DFT results

CuNi₁₄Nb in P4/mmm, no. 123; DFT-r2SCAN; theoretical band gap 0.00 eV
NiCu₂K₂F₆ in C2/m, no. 12; DFT-HSE06; theoretical band gap 3.17 eV
AlPtNiMn in F4̄3m, no. 216; DFT-HSE06; theoretical band gap 0.00 eV
Al₄PtBa in Pmma, no. 51; DFT-r2SCAN; theoretical band gap 0.00 eV